With r2SCAN, we obtain for Cu3B6O12·H2O in Fdd2 an effective density of states at the valence band edge at room temperature of 3.8e+20 cm^-3, an energy separation to the next valence band of the same spin of 0.01 eV and a ΔE to VB top of opposite spin of 0.05 eV.

With r2SCAN+U, we obtain for Sr2Mn(CO3)F5 in P2_1/c an effective density of states at the valence band edge at room temperature of 1.7e+20 cm^-3, an energy separation to the next valence band of the same spin of 0.00 eV and a ΔE to VB top of opposite spin of 0.83 eV.

Calculations on CaMo3(BO3)4 in C2 with r2SCAN+U yield an effective density of states at the valence band edge at room temperature of 3.1e+20 cm^-3, an energy separation to the next valence band of the same spin of 0.08 eV and a ΔE to VB top of opposite spin of 1.54 eV.

With r2SCAN, we obtain for Ca2AgZnF8 in P-1 an effective density of states at the valence band edge at room temperature of 8.6e+20 cm^-3, an energy separation to the next valence band of the same spin of 0.50 eV and a ΔE to VB top of opposite spin of 0.24 eV.

Calculations on NaAmPO4 in P3m1 with r2SCAN yield an effective density of states at the valence band edge at room temperature of 3.5e+21 cm^-3 and an energy separation to the next valence band of the same spin of 0.00 eV.

With r2SCAN+rVV10, we obtain for PrBr2 in R3m an effective density of states at the valence band edge at room temperature of 6.1e+18 cm^-3.

With r2SCAN+U, we obtain for Co2Mn3O8 in Pmn2_1 an effective density of states at the valence band edge at room temperature of 5.4e+20 cm^-3, an energy separation to the next valence band of the same spin of 0.00 eV and a ΔE to VB top of opposite spin of 0.13 eV.

With r2SCAN, we obtain for TmNpO4 in R-3m an effective density of states at the valence band edge at room temperature of 4.6e+19 cm^-3, an energy separation to the next valence band of the same spin of 0.22 eV and a ΔE to VB top of opposite spin of 1.81 eV.

Calculations on Rb2Co2RhS4 in Fmmm with r2SCAN yield an effective density of states at the valence band edge at room temperature of 2e+20 cm^-3, an energy separation to the next valence band of the same spin of 0.01 eV and a ΔE to VB top of opposite spin of 0.09 eV.

With r2SCAN+U+rVV10, we obtain for Ti7Br16 in P21/c an effective density of states at the valence band edge at room temperature of 6.4e+20 cm^-3, an energy separation to the next valence band of the same spin of 0.00 eV and a ΔE to VB top of opposite spin of 0.20 eV.

With r2SCAN+U, we obtain for SnVO4 in Cmmm an effective density of states at the valence band edge at room temperature of 1.3e+20 cm^-3, an energy separation to the next valence band of the same spin of 1.19 eV and a ΔE to VB top of opposite spin of 0.74 eV.

Calculations on K2CoF6 in Fm-3m with r2SCAN+U yield an effective density of states at the valence band edge at room temperature of 9.9e+20 cm^-3, an energy separation to the next valence band of the same spin of 0.01 eV and a ΔE to VB top of opposite spin of 0.43 eV.

With r2SCAN, we obtain for NaEu(SO4)2 in P2_1/m an effective density of states at the valence band edge at room temperature of 6.1e+20 cm^-3, an energy separation to the next valence band of the same spin of 0.00 eV and a ΔE to VB top of opposite spin of 0.07 eV.

With r2SCAN, we obtain for Al2AmCmO6 in Imm2 an effective density of states at the valence band edge at room temperature of 9.3e+19 cm^-3, an energy separation to the next valence band of the same spin of 0.05 eV and a ΔE to VB top of opposite spin of 1.12 eV.

With r2SCAN+U, we obtain for Rb2UCl6 in C2/m an effective density of states at the valence band edge at room temperature of 5.5e+20 cm^-3, an energy separation to the next valence band of the same spin of 0.05 eV and a ΔE to VB top of opposite spin of 1.64 eV.

Calculations on CsHgNpS3 in Cmcm with r2SCAN+rVV10 yield an effective density of states at the valence band edge at room temperature of 1.1e+20 cm^-3, an energy separation to the next valence band of the same spin of 0.00 eV and a ΔE to VB top of opposite spin of 2.07 eV.

Calculations on CaMn2Cl6 in C2/m with r2SCAN+U+rVV10 yield an effective density of states at the valence band edge at room temperature of 2.4e+20 cm^-3, an energy separation to the next valence band of the same spin of 0.00 eV and a ΔE to VB top of opposite spin of 0.92 eV.

With r2SCAN+U+rVV10, we obtain for K2MnVBr6 in P2_1/c an effective density of states at the valence band edge at room temperature of 2.3e+20 cm^-3, an energy separation to the next valence band of the same spin of 0.00 eV and a ΔE to VB top of opposite spin of 1.46 eV.

Calculations on NaCuCoF5 in P-1 with r2SCAN+U yield an effective density of states at the valence band edge at room temperature of 1.4e+20 cm^-3, an energy separation to the next valence band of the same spin of 0.16 eV and a ΔE to VB top of opposite spin of 0.15 eV.

With r2SCAN, we obtain for Li7NpO6 in R3 an effective density of states at the valence band edge at room temperature of 1.9e+21 cm^-3, an energy separation to the next valence band of the same spin of 0.37 eV and a ΔE to VB top of opposite spin of 2.03 eV.

With r2SCAN+rVV10, we obtain for Rb3ScCr2Se6 in C2/m an effective density of states at the valence band edge at room temperature of 4.4e+19 cm^-3, an energy separation to the next valence band of the same spin of 0.00 eV and a ΔE to VB top of opposite spin of 0.10 eV.

Calculations on Li2Tl3NpS6 in C2/m with r2SCAN yield an effective density of states at the valence band edge at room temperature of 3.8e+19 cm^-3, an energy separation to the next valence band of the same spin of 0.16 eV and a ΔE to VB top of opposite spin of 0.01 eV.

Calculations on BaNiMo2O8 in R-3 with r2SCAN+U yield an effective density of states at the valence band edge at room temperature of 3.9e+20 cm^-3, an energy separation to the next valence band of the same spin of 0.01 eV and a ΔE to VB top of opposite spin of 0.33 eV.

With r2SCAN+U+rVV10, we obtain for KYVCl6 in P-31c an effective density of states at the valence band edge at room temperature of 2.6e+21 cm^-3, an energy separation to the next valence band of the same spin of 0.00 eV and a ΔE to VB top of opposite spin of 2.42 eV.

With r2SCAN+U+rVV10, we obtain for CsAg2MoBr8 in P-1 an effective density of states at the valence band edge at room temperature of 1.7e+20 cm^-3, an energy separation to the next valence band of the same spin of 0.03 eV and a ΔE to VB top of opposite spin of 0.06 eV.

With r2SCAN, we obtain for La2PuO6 in Immm an effective density of states at the valence band edge at room temperature of 4.6e+20 cm^-3, an energy separation to the next valence band of the same spin of 0.24 eV and a ΔE to VB top of opposite spin of 0.42 eV.

With r2SCAN, we obtain for Rb2NaNpO4 in P2/m an effective density of states at the valence band edge at room temperature of 1.3e+21 cm^-3, an energy separation to the next valence band of the same spin of 0.48 eV and a ΔE to VB top of opposite spin of 1.71 eV.